r2SCAN+rVV10 run on mitrofanovite Pt3Te4 in R-3m, at 300 K (remark: metallic, and in good metals electrons carry most of the heat; the lattice part leaves out scattering by electrons, so may be too high) finished: r²SCAN Wiedemann-Franz electronic thermal conductivity κ_el at 300 K = 39 W/(m K), κ_L = 10 W/(m K), lattice thermal conductivity without isotope scattering = 10 W/(m K), lattice thermal conductivity of a polycrystal with 100 nm grains = 6.1 W/(m K), lattice component of thermal diffusivity = 6.0 mm²/s, ρc_v = 1.69 MJ/(m³ K), anharmonic linewidth/frequency (heat-capacity-weighted, %) = 0.48
r²SCAN run on tetragonal SrMgPdSi2 in #119 (remark: metallic, and in good metals electrons carry most of the heat) finished: Wiedemann–Franz electronic thermal conductivity at 300 K = 45 W/(m K), K/G = 1.58, compressional wave velocity = 5.66 km s⁻¹, S-wave velocity V_S = 3.32 km s⁻¹, average sound speed v_avg = 3.68 km s⁻¹, θ_D = 405 K, minimum lattice thermal conductivity κ_min = 0.94 W/(m K)
r²SCAN run on monoclinic YNi2B2 in #15 (remark: metallic, and in good metals electrons carry most of the heat) finished: Wiedemann–Franz electronic thermal conductivity at 300 K = 17 W/(m K), K/G = 2.33, compressional wave velocity = 6.57 km s⁻¹, S-wave velocity V_S = 3.43 km s⁻¹, average sound speed v_avg = 3.84 km s⁻¹, θ_D = 499 K, minimum lattice thermal conductivity κ_min = 1.4 W/(m K)
r²SCAN run on tetragonal Ta3W in #123 (remark: metallic, and in good metals electrons carry most of the heat) finished: Wiedemann–Franz electronic thermal conductivity at 300 K = 66 W/(m K), K/G = 3.28, compressional wave velocity = 4.31 km s⁻¹, S-wave velocity V_S = 2.01 km s⁻¹, average sound speed v_avg = 2.26 km s⁻¹, θ_D = 260 K, minimum lattice thermal conductivity κ_min = 0.69 W/(m K)
r²SCAN run on rhombohedral LaNiPtZn in #160 (remark: metallic, and in good metals electrons carry most of the heat) finished: Wiedemann–Franz electronic thermal conductivity at 300 K = 32 W/(m K), K/G = 2.83, compressional wave velocity = 3.70 km s⁻¹, S-wave velocity V_S = 1.82 km s⁻¹, average sound speed v_avg = 2.04 km s⁻¹, θ_D = 225 K, minimum lattice thermal conductivity κ_min = 0.56 W/(m K)
r²SCAN run on trigonal Pt2ZnGa2 in #164 (remark: metallic, and in good metals electrons carry most of the heat) finished: κ_e at 300 K (Wiedemann–Franz, PBEsol) = 69 W/(m K), K/G = 3.26, compressional wave velocity = 4.23 km s⁻¹, S-wave velocity V_S = 1.97 km s⁻¹, average sound speed v_avg = 2.22 km s⁻¹, θ_D = 262 K, minimum lattice thermal conductivity κ_min = 0.71 W/(m K)
r²SCAN run on CaMg2Zn9 in R-3m (remark: metallic, and in good metals electrons carry most of the heat) finished: Wiedemann–Franz electronic thermal conductivity at 300 K = 49 W/(m K), K/G = 1.70, compressional wave velocity = 4.84 km s⁻¹, S-wave velocity V_S = 2.78 km s⁻¹, average sound speed v_avg = 3.09 km s⁻¹, θ_D = 361 K, minimum lattice thermal conductivity κ_min = 0.89 W/(m K)
r²SCAN run on orthorhombic SrZn2AlSi in #44 (remark: metallic, and in good metals electrons carry most of the heat) finished: Wiedemann–Franz electronic thermal conductivity at 300 K = 49 W/(m K), K/G = 1.24, compressional wave velocity = 5.48 km s⁻¹, S-wave velocity V_S = 3.42 km s⁻¹, average sound speed v_avg = 3.77 km s⁻¹, θ_D = 416 K, minimum lattice thermal conductivity κ_min = 0.94 W/(m K)
r²SCAN run on hexagonal TiNiIr in #194 (remark: metallic, and in good metals electrons carry most of the heat) finished: Wiedemann–Franz electronic thermal conductivity at 300 K = 30 W/(m K), K/G = 2.31, compressional wave velocity = 5.62 km s⁻¹, S-wave velocity V_S = 2.94 km s⁻¹, average sound speed v_avg = 3.29 km s⁻¹, θ_D = 415 K, minimum lattice thermal conductivity κ_min = 1.1 W/(m K)
r²SCAN run on Ti2GaC in R-3m (remark: metallic, and in good metals electrons carry most of the heat) finished: Wiedemann–Franz electronic thermal conductivity at 300 K = 47 W/(m K), K/G = 1.40, compressional wave velocity = 7.29 km s⁻¹, S-wave velocity V_S = 4.40 km s⁻¹, average sound speed v_avg = 4.87 km s⁻¹, θ_D = 607 K, minimum lattice thermal conductivity κ_min = 1.6 W/(m K)
r²SCAN run on rhombohedral SrNiCu2 in #160 (remark: metallic, and in good metals electrons carry most of the heat) finished: Wiedemann–Franz electronic thermal conductivity at 300 K = 110 W/(m K), K/G = 2.31, compressional wave velocity = 4.26 km s⁻¹, S-wave velocity V_S = 2.23 km s⁻¹, average sound speed v_avg = 2.50 km s⁻¹, θ_D = 278 K, minimum lattice thermal conductivity κ_min = 0.68 W/(m K)